{"compound": "C15H12CrN2O2S2", "space_group": "P-1", "method": "r2SCAN + spin-orbit coupling", "valence-band spin splitting [meV]": 0.00, "VB spin-splitting coefficient α [eV Å]": 0.00, "spin-orbit-induced spin splitting in the conduction band [meV]": 0.00, "spin-splitting parameter α of the conduction band [eV Å]": 0.00}
{"compound": "CsAgCaBr4", "space_group": "No. 11", "method": "r2SCAN + spin-orbit coupling", "valence-band spin splitting [meV]": 0.00, "VB spin-splitting coefficient α [eV Å]": 0.00, "spin-orbit-induced spin splitting in the conduction band [meV]": 0.00, "spin-splitting parameter α of the conduction band [eV Å]": 0.00}
{"compound": "ZnMn2O8", "space_group": "No. 147", "method": "r2SCAN + spin-orbit coupling", "valence-band spin splitting [meV]": 0.00, "VB spin-splitting coefficient α [eV Å]": 0.00, "spin-orbit-induced spin splitting in the conduction band [meV]": 0.00, "spin-splitting parameter α of the conduction band [eV Å]": 0.00}
{"compound": "Tl2BiInCl6", "space_group": "R3", "method": "r2SCAN + spin-orbit coupling", "valence-band spin splitting [meV]": 20, "VB spin-splitting coefficient α [eV Å]": 0.31, "spin-orbit-induced spin splitting in the conduction band [meV]": 250, "spin-splitting parameter α of the conduction band [eV Å]": 1.1}